Calculations on Ag2In5Al in I4/mmm with MACE-MPA-0 (machine-learned potential) yield a unit cell volume of 373.9 Å³ and a number of atoms in the cell of 16.

Calculations on P4Se3 in R-3m with SCAN+rVV10 yield a cell volume V (hexagonal axes, 21 atoms) of 436.0 Å³ and a volume per atom of 20.76 Å³.

Calculations on In in I4/mmm with optB86b-vdW yield a unit-cell volume of 53.04 Å³ and a number of atoms in the cell of 2.

With r2SCAN+rVV10, we obtain for Cd4(SH)S3Br in P21/m a unit cell volume of 492.0 Å³, a number of formula units Z of 2 and a volume per atom of 24.60 Å³.

With r²SCAN, we obtain for BaAl2Se4 in Cccm a unit cell volume of 819.6 Å³, a number of formula units Z of 4 and a volume per atom of 29.27 Å³.

Calculations on Ag6Al5 in Cm with r²SCAN yield a unit cell volume of 362.8 Å³, a number of formula units Z of 2 and a volume per atom of 16.49 Å³.

With r2SCAN+rVV10, we obtain for Na2SnS3·7H2O in P-1 a unit cell volume of 638.8 Å³ and a number of atoms in the cell of 54.

Calculations on CoNi3Si2 in P-3m1 with r²SCAN yield a volume of the conventional unit cell (6 atoms) of 63.78 Å³.

With mBEEF, we obtain for NbWRu6Si4 in I4/mmm a unit cell volume of 311.4 Å³ and a number of formula units Z of 2.

Calculations on CdS in P4_2/mnm with HSE yield a unit-cell volume (8 atoms) of 214.8 Å³.

Calculations on MnPtP in P-62m with GGA-PBE yield a volume of the unit cell of 128.9 Å³, a number of atoms in the cell of 9 and a volume per atom of 14.32 Å³.

Calculations on CdSnAs2 in Ama2 with GAM yield a unit cell volume of 998.6 Å³ and a number of formula units Z of 8.